First-principles data

[a calculation of effective masses (r2SCAN on HSE06's structure, without spin-orbit coupling)] LiCa4B3N6 in Im-3m: average hole effective mass = 0.86 m0, electron density-of-states effective mass = 0.43 m0, m*e along the lightest axis = 0.44 m0, electron effective mass in the heaviest direction = 0.44 m0, splitting between the lowest and next conduction bands at the conduction band minimum = 0.99 eV, hole density-of-states effective mass = 1.76 m0
[r2SCAN+rVV10, averaged at 300 K] BaMn2As2 in I4/mmm: average hole effective mass = 0.91 m0
[a calculation of effective masses (r2SCAN on HSE06+D3's structure, without spin-orbit coupling)] LuCl3 in R-3: average hole effective mass = 1.60 m0, electron density-of-states effective mass = 5.79 m0, m*e along the lightest axis = 1.34 m0, electron effective mass in the heaviest direction = 7.49 m0, splitting between the lowest and next conduction bands at the conduction band minimum = 0.42 eV, hole density-of-states effective mass = 2.26 m0
[r2SCAN+rVV10, averaged at 300 K] NaBiO2 in C2/c: average hole effective mass = 0.78 m0
[r2SCAN, averaged at 300 K] LiAl7Si2N10 in P2_1: average hole effective mass = 12.91 m0
[a calculation of effective masses (r2SCAN on HSE06's structure, without spin-orbit coupling)] AgCuS in Cmcm: average hole effective mass = 0.55 m0, electron density-of-states effective mass = 1.35 m0, m*e along the lightest axis = 0.50 m0, electron effective mass in the heaviest direction = 0.71 m0, splitting between the lowest and next conduction bands at the conduction band minimum = 1.11 eV, hole density-of-states effective mass = 0.75 m0
[r2SCAN, averaged at 300 K] Cs2Tl2V2O7 in R-3m: average hole effective mass = 0.99 m0
[r2SCAN+rVV10, averaged at 300 K] Rb2CrSe2 in Immm: average hole effective mass = 2.71 m0
[r2SCAN+rVV10, averaged at 300 K] SnI2 in C2/m: average hole effective mass = 0.71 m0
[r2SCAN+D4, averaged at 300 K] CuSeCN in P6_3mc: average hole effective mass = 0.84 m0
[r2SCAN, averaged at 300 K] Föppl-structure Li2O2: average hole effective mass = 3.78 m0
[a calculation of effective masses (r2SCAN on HSE06's structure, without spin-orbit coupling)] SrGeTeO6 in P312: average hole effective mass = 8.14 m0, electron density-of-states effective mass = 0.48 m0, m*e along the lightest axis = 0.43 m0, electron effective mass in the heaviest direction = 0.65 m0, splitting between the lowest and next conduction bands at the conduction band minimum = 2.92 eV, hole density-of-states effective mass = 19.17 m0
[r2SCAN+D4, averaged at 300 K] chalcopyrite CdGeAs2: average hole effective mass = 0.18 m0; vs measured: hole mass 0.3 m_e (chalcopyrite, 300 K)
[r2SCAN+rVV10, averaged at 300 K] Mn3Cl8 in P2: average hole effective mass = 2.44 m0
[a calculation of effective masses (r2SCAN on HSE06's structure, without spin-orbit coupling)] CaB3C4N in P-6m2: average hole effective mass = 0.49 m0, electron density-of-states effective mass = 0.62 m0, m*e along the lightest axis = 0.40 m0, electron effective mass in the heaviest direction = 0.78 m0, splitting between the lowest and next conduction bands at the conduction band minimum = 1.50 eV, hole density-of-states effective mass = 1.20 m0
[r2SCAN+rVV10, averaged at 300 K] KAg2SbS4 in I-42m: average hole effective mass = 0.59 m0